Calculated properties

We ran r2SCAN, against HSE06's band edges on substitutional K on the Ca site in CaO3 (No. 41) and found that its energy separation between the deepest defect level and the nearest band edge is 1.36 eV and its EA − EV is 1.36 eV. We ran r2SCAN+rVV10, against HSE06's band edges on H in an interstitial position in 3R-MoSe2 and found that its energy separation between the deepest defect level and the nearest band edge is 0.35 eV, its donor level below the CBM is 0.35 eV and its formation energy of H_i⁺ at the VBM is 0.96 eV. We ran r2SCAN, against HSE06's band edges on Al in an interstitial position in Zn2HfO4 (No. 12) and found that its energy separation between the deepest defect level and the nearest band edge is 1.06 eV.